{"compound": "TaTiN2", "space_group": "P-3m1", "method": "GGA-PBE", "unit cell volume [Å³]": 41.73, "number of atoms in the cell": 4}